IrBiAs (P21/c), n-type conduction / r²SCAN + spin-orbit coupling (remark: The undoped crystal's own electrons and holes change the coefficient by 10 μV/K or more up to 10¹⁹ per cm³ at 300 K, up to 10¹⁹ at 600 K and up to 10²⁰ at 900 K, and the second set's often at heavier doping and lower temperature too. Those values, of which some even have their sign reversed, hang on the gap, and on giving electrons and holes the same relaxation time. r2SCAN usually makes a gap too narrow. HSE06 gives these bands a gap of 0.35 eV) / peak thermoelectric power factor per relaxation time at room temperature for a thermopower magnitude of 100 μV/K or more: 5.7 ×10¹⁰ W/(m K² s) / peak thermoelectric power factor per relaxation time at 600 K for a thermopower magnitude of 100 μV/K or more: 22 ×10¹⁰ W/(m K² s)
YCuMgTe3 (P21/m), n-type conduction / HSE06 + spin-orbit coupling / peak thermoelectric power factor per relaxation time at room temperature for a thermopower magnitude of 100 μV/K or more: 3.8 ×10¹⁰ W/(m K² s) / peak thermoelectric power factor per relaxation time at 900 K for a thermopower magnitude of 100 μV/K or more: 23 ×10¹⁰ W/(m K² s)
CdIn4P4S (R3m), hole carriers / r²SCAN + spin-orbit coupling (remark: The undoped crystal's own electrons and holes change the coefficient by 10 μV/K or more up to 10¹⁸ per cm³ at 900 K, and the second set's often at heavier doping and lower temperature too. Those values hang on the gap, and on giving electrons and holes the same relaxation time. r2SCAN usually makes a gap too narrow. HSE06 gives these bands a gap of 1.28 eV) / peak thermoelectric power factor per relaxation time at room temperature: 5.3 ×10¹⁰ W/(m K² s) / peak thermoelectric power factor per relaxation time at 600 K: 12 ×10¹⁰ W/(m K² s)
HoOCl (P4/nmm), holes / r²SCAN + spin-orbit coupling / peak thermoelectric power factor per relaxation time at room temperature: 20 ×10¹⁰ W/(m K² s) / peak thermoelectric power factor per relaxation time at 600 K: 50 ×10¹⁰ W/(m K² s) / peak thermoelectric power factor per relaxation time at 900 K: 68 ×10¹⁰ W/(m K² s)
KMgBi (P4/nmm), electrons / HSE06 + spin-orbit coupling / peak thermoelectric power factor per relaxation time at room temperature: 1.0 ×10¹⁰ W/(m K² s) / peak thermoelectric power factor per relaxation time at 600 K: 2.8 ×10¹⁰ W/(m K² s) / peak thermoelectric power factor per relaxation time at 900 K: 7.0 ×10¹⁰ W/(m K² s)
SmCdGa (P-62m), hole carriers / HSE / peak thermoelectric power factor per relaxation time at room temperature: 2.7 ×10¹⁰ W/(m K² s) / peak thermoelectric power factor per relaxation time at 600 K: 5.5 ×10¹⁰ W/(m K² s) / peak thermoelectric power factor per relaxation time at 900 K: 6.2 ×10¹⁰ W/(m K² s)
BaHgS2 (Pmc21), hole carriers / HSE06 + spin-orbit coupling / peak thermoelectric power factor per relaxation time at room temperature: 5.3 ×10¹⁰ W/(m K² s) / peak thermoelectric power factor per relaxation time at 600 K: 14 ×10¹⁰ W/(m K² s) / peak thermoelectric power factor per relaxation time at 900 K: 22 ×10¹⁰ W/(m K² s)
NaSb (P21/c), n-type conduction / HSE06 + spin-orbit coupling / peak thermoelectric power factor per relaxation time at room temperature: 5.2 ×10¹⁰ W/(m K² s) / peak thermoelectric power factor per relaxation time at 600 K: 17 ×10¹⁰ W/(m K² s) / peak thermoelectric power factor per relaxation time at 900 K: 30 ×10¹⁰ W/(m K² s)
Hg2Ge2AsP3 (C2), hole carriers / r²SCAN + spin-orbit coupling (remark: The undoped crystal's own electrons and holes change the coefficient by 10 μV/K or more up to 10¹⁸ per cm³ at 300 K, up to 10¹⁹ at 600 K and up to 10¹⁹ at 900 K, and the second set's often at heavier doping and lower temperature too. Those values, of which some even have their sign reversed, hang on the gap, and on giving electrons and holes the same relaxation time. r2SCAN usually makes a gap too narrow. HSE06 gives these bands a gap of 0.49 eV) / peak thermoelectric power factor per relaxation time at room temperature for a thermopower magnitude of 100 μV/K or more: 5.5 ×10¹⁰ W/(m K² s) / peak thermoelectric power factor per relaxation time at 600 K for a thermopower magnitude of 100 μV/K or more: 28 ×10¹⁰ W/(m K² s)
Cu2CdGeTe2Se2 (C2), n-type conduction / HSE06 + spin-orbit coupling / peak thermoelectric power factor per relaxation time at room temperature for a thermopower magnitude of 100 μV/K or more: 1.9 ×10¹⁰ W/(m K² s)
BaYAgTe3 (Cmcm), n-type conduction / r²SCAN + spin-orbit coupling (remark: The undoped crystal's own electrons and holes change the coefficient by 10 μV/K or more up to 10¹⁸ per cm³ at 900 K, and the second set's often at heavier doping and lower temperature too. Those values hang on the gap, and on giving electrons and holes the same relaxation time. r2SCAN usually makes a gap too narrow. HSE06 gives these bands a gap of 1.09 eV) / peak thermoelectric power factor per relaxation time at room temperature: 4.0 ×10¹⁰ W/(m K² s) / peak thermoelectric power factor per relaxation time at 600 K: 11 ×10¹⁰ W/(m K² s) / peak thermoelectric power factor per relaxation time at 900 K: 20 ×10¹⁰ W/(m K² s)
Y2MgF8 (C2/m), n-type conduction / r²SCAN + spin-orbit coupling / peak thermoelectric power factor per relaxation time at room temperature: 5.6 ×10¹⁰ W/(m K² s) / peak thermoelectric power factor per relaxation time at 600 K: 14 ×10¹⁰ W/(m K² s) / peak thermoelectric power factor per relaxation time at 900 K: 19 ×10¹⁰ W/(m K² s)
Rb2PtC2 (P-3m1), electrons / r²SCAN + spin-orbit coupling (remark: The undoped crystal's own electrons and holes change the coefficient by 10 μV/K or more up to 10¹⁹ per cm³ at 900 K, and the second set's often at heavier doping and lower temperature too. Those values hang on the gap, and on giving electrons and holes the same relaxation time. r2SCAN usually makes a gap too narrow. HSE06 gives these bands a gap of 1.49 eV) / peak thermoelectric power factor per relaxation time at room temperature: 13 ×10¹⁰ W/(m K² s) / peak thermoelectric power factor per relaxation time at 600 K: 35 ×10¹⁰ W/(m K² s) / peak thermoelectric power factor per relaxation time at 900 K: 55 ×10¹⁰ W/(m K² s)
pyrargyrite (silver orthothioantimonite) (R3c), n-type conduction / r²SCAN + spin-orbit coupling (remark: The undoped crystal's own electrons and holes change the coefficient by 10 μV/K or more up to 10¹⁸ per cm³ at 900 K, and the second set's often at heavier doping and lower temperature too. Those values hang on the gap, and on giving electrons and holes the same relaxation time. r2SCAN usually makes a gap too narrow. HSE06 gives these bands a gap of 1.64 eV) / peak thermoelectric power factor per relaxation time at room temperature: 11 ×10¹⁰ W/(m K² s) / peak thermoelectric power factor per relaxation time at 600 K: 30 ×10¹⁰ W/(m K² s) / peak thermoelectric power factor per relaxation time at 900 K: 44 ×10¹⁰ W/(m K² s)
TiPdGe (Pnma), electrons / r²SCAN + spin-orbit coupling (remark: The undoped crystal's own electrons and holes change the coefficient by 10 μV/K or more up to 10²⁰ per cm³ at 300 K, up to 10²¹ at 600 K and up to 10²¹ at 900 K, and the second set's often at heavier doping and lower temperature too. Those values, of which some even have their sign reversed, hang on the overlap, and on giving electrons and holes the same relaxation time. HSE06 gives these bands no gap) / peak thermoelectric power factor per relaxation time at room temperature: 5.5 ×10¹⁰ W/(m K² s) / peak thermoelectric power factor per relaxation time at 600 K: 12 ×10¹⁰ W/(m K² s) / peak thermoelectric power factor per relaxation time at 900 K: 6.1 ×10¹⁰ W/(m K² s)
SrNb8O14 (Pbam), hole carriers / HSE06 + spin-orbit coupling / peak thermoelectric power factor per relaxation time at room temperature: 12 ×10¹⁰ W/(m K² s) / peak thermoelectric power factor per relaxation time at 600 K: 14 ×10¹⁰ W/(m K² s) / peak thermoelectric power factor per relaxation time at 900 K: 14 ×10¹⁰ W/(m K² s)
AgAsSeO6 (P312), n-type conduction / HSE06 + spin-orbit coupling / peak thermoelectric power factor per relaxation time at room temperature: 2.6 ×10¹⁰ W/(m K² s) / peak thermoelectric power factor per relaxation time at 600 K: 7.2 ×10¹⁰ W/(m K² s) / peak thermoelectric power factor per relaxation time at 900 K: 13 ×10¹⁰ W/(m K² s)
kesterite CZGeSe, n-type conduction / r²SCAN + spin-orbit coupling (remark: The undoped crystal's own electrons and holes change the coefficient by 10 μV/K or more up to 10¹⁸ per cm³ at 600 K and up to 10¹⁹ at 900 K, and the second set's often at heavier doping and lower temperature too. Those values hang on the gap, and on giving electrons and holes the same relaxation time. r2SCAN usually makes a gap too narrow. HSE06 gives these bands a gap of 0.99 eV) / peak thermoelectric power factor per relaxation time at room temperature: 4.2 ×10¹⁰ W/(m K² s) / peak thermoelectric power factor per relaxation time at 600 K: 13 ×10¹⁰ W/(m K² s) / peak thermoelectric power factor per relaxation time at 900 K: 24 ×10¹⁰ W/(m K² s)
Mg2CdO3 (Cc), n-type conduction / HSE06 + spin-orbit coupling / peak thermoelectric power factor per relaxation time at room temperature: 2.4 ×10¹⁰ W/(m K² s) / peak thermoelectric power factor per relaxation time at 600 K: 6.6 ×10¹⁰ W/(m K² s) / peak thermoelectric power factor per relaxation time at 900 K: 12 ×10¹⁰ W/(m K² s)
KZnAs (P63/mmc), holes / HSE06 + spin-orbit coupling / peak thermoelectric power factor per relaxation time at room temperature for a thermopower magnitude of 100 μV/K or more: 4.4 ×10¹⁰ W/(m K² s) / peak thermoelectric power factor per relaxation time at 600 K for a thermopower magnitude of 100 μV/K or more: 26 ×10¹⁰ W/(m K² s)
Ba5Sb2OSe (P4/mmm), hole carriers / r²SCAN + spin-orbit coupling (remark: The undoped crystal's own electrons and holes change the coefficient by 10 μV/K or more up to 10¹⁸ per cm³ at 900 K, and the second set's often at heavier doping and lower temperature too. Those values hang on the gap, and on giving electrons and holes the same relaxation time. r2SCAN usually makes a gap too narrow) / peak thermoelectric power factor per relaxation time at room temperature: 3.6 ×10¹⁰ W/(m K² s) / peak thermoelectric power factor per relaxation time at 600 K: 7.2 ×10¹⁰ W/(m K² s) / peak thermoelectric power factor per relaxation time at 900 K: 13 ×10¹⁰ W/(m K² s)
Rb3Au7 (Cmmm), n-type conduction / r²SCAN + spin-orbit coupling (remark: The undoped crystal's own electrons and holes change the coefficient by 10 μV/K or more up to 10²¹ per cm³ at 300 K, up to 10²¹ at 600 K and up to 10²¹ at 900 K, and the second set's often at heavier doping and lower temperature too. Those values hang on the overlap, and on giving electrons and holes the same relaxation time. r2SCAN can close a real gap. HSE06 gives these bands no gap) / peak thermoelectric power factor per relaxation time at room temperature: 0.078 ×10¹⁰ W/(m K² s) / peak thermoelectric power factor per relaxation time at 600 K: 0.15 ×10¹⁰ W/(m K² s) / peak thermoelectric power factor per relaxation time at 900 K: 0.065 ×10¹⁰ W/(m K² s)
Sn5O6 (P21/c), n-type conduction / r²SCAN + spin-orbit coupling / peak thermoelectric power factor per relaxation time at room temperature: 7.9 ×10¹⁰ W/(m K² s) / peak thermoelectric power factor per relaxation time at 600 K: 21 ×10¹⁰ W/(m K² s) / peak thermoelectric power factor per relaxation time at 900 K: 36 ×10¹⁰ W/(m K² s)
Bi3InTa4O16 (P1), electrons / HSE06 + spin-orbit coupling / peak thermoelectric power factor per relaxation time at room temperature: 7.2 ×10¹⁰ W/(m K² s) / peak thermoelectric power factor per relaxation time at 600 K: 10 ×10¹⁰ W/(m K² s) / peak thermoelectric power factor per relaxation time at 900 K: 11 ×10¹⁰ W/(m K² s)